Simulation summary

With r²SCAN, we obtain for Li4CaCu3F12 (space group Im-3) a magnetic moment of 3.0 μB/formula unit.
Calculations on Co$_5$Os$_3$ (space group Cmmm) with r²SCAN yield a magnetic moment of 8.01 μB/formula unit.
Calculations on K$_2$AuCoO$_4$ (space group Pm) with HSE06 yield a magnetic moment of 0.00 μB/formula unit.
With r²SCAN+U, we obtain for Cs2PuF6 (space group P-3m1) a magnetic moment of 4.00 μB/formula unit.
Calculations on CaV2O5 (space group Pmmn) with r²SCAN yield a magnetic moment of 0.00 μB/formula unit.
Calculations on NiAs2O6 (space group P-31m) with PBE yield a magnetic moment of 0.00 μB/formula unit.
With r²SCAN, we obtain for CeCo4B4-type YRh$_4$B$_4$ a magnetic moment of 0.00 μB/formula unit.
With PBE, we obtain for KFe$_2$As$_2$ (space group I4/mmm) (remark: other calculations of this phase find no net moment) a magnetic moment of 1.55 μB/formula unit.
Calculations on CoPt$_4$ (space group I4/mmm) with r²SCAN yield a magnetic moment of 3.36 μB/formula unit.
Calculations on Sr$_2$GeTcO$_6$ (space group P2/c) with r²SCAN yield a magnetic moment of 0.00 μB/formula unit.
Calculations on WCr$_3$O$_8$ (space group Cmmm) with PBE yield a magnetic moment of 7.97 μB/formula unit.
Calculations on NbSb$_2$ (space group C2/m) with vdW-DF3-opt2 yield a magnetic moment of 0.00 μB/formula unit.
With r²SCAN, we obtain for Y4Mg3Fe2 (space group P2/m) a magnetic moment of 2.93 μB/formula unit.
With r²SCAN, we obtain for Ba(O2)2 (space group C2/c) (remark: the magnetic order is undecided) a magnetic moment of 2.0 μB/formula unit.
With r²SCAN, we obtain for Nd$_3$CuSi$_3$ (space group Imm2) (remark: 4f moments left out; the magnetic order is undecided) a magnetic moment of 1.51 μB/formula unit.
With r²SCAN, we obtain for Zn$_2$Al$_2$O$_5$ (space group Pmc2$_1$) a magnetic moment of 0.00 μB/formula unit.
With r²SCAN, we obtain for BaTbAgS$_3$ (space group C2/m) (remark: 4f moments left out) a magnetic moment of 0.00 μB/formula unit.
Calculations on U$_2$Pd$_2$Sn (space group P4/mbm) with PBEsol (remark: other calculations of this phase find no net moment) yield a magnetic moment of 4.28 μB/formula unit.
With HSE06, we obtain for ZrC$_{53}$ (space group F$\bar{4}$3m) a magnetic moment of 0.00 μB/formula unit.
Calculations on ramsdellite MnO$_2$ with PW91 (remark: not the ground state) yield a magnetic moment of 3.0 μB/formula unit.
With r²SCAN, we obtain for KBa (space group R$\bar{3}$m) a magnetic moment of 0.00 μB/formula unit.
Calculations on BaMn$_2$(PO$_4$)$_2$ (space group R$\bar{3}$) with r²SCAN+U yield a magnetic moment of 0.00 μB/formula unit.
Calculations on Cs$_2$LiH$_3$ (space group P4/mmm) with r²SCAN yield a magnetic moment of 0.00 μB/formula unit.
Calculations on tetragonal cadmium cobalt sulfide (CdCoS₂) (space group P-4m2) with SOGGA (remark: not the ground state) yield a magnetic moment of 3.00 μB/formula unit.
With r²SCAN, we obtain for MgAlSi (space group Cmcm) a magnetic moment of 0.00 μB/formula unit.
Calculations on ThPo (space group Pm$\bar{3}$m) with PBE yield a magnetic moment of 0.00 μB/formula unit.
Calculations on La$_4$SiTe$_3$ (space group I4/mmm) with r²SCAN+rVV10 yield a magnetic moment of 0.00 μB/formula unit.
Calculations on NaInSn$_2$ (space group P2$_1$2$_1$2$_1$) with r²SCANh yield a magnetic moment of 0.00 μB/formula unit.
Calculations on TaMoO$_4$ (space group P2$_1$/c) with r²SCAN+U yield a magnetic moment of 0.00 μB/formula unit.
Calculations on Fe$_3$RuZn$_{12}$ (space group Amm2) with PBEsol (remark: not the ground state) yield a magnetic moment of 4.55 μB/formula unit.
With PBEsol, we obtain for FeCo$_2$Ni (space group P4/mmm) a magnetic moment of 6.42 μB/formula unit.
With PBEsol, we obtain for ScIrBi (space group F-43m) a magnetic moment of 0.00 μB/formula unit.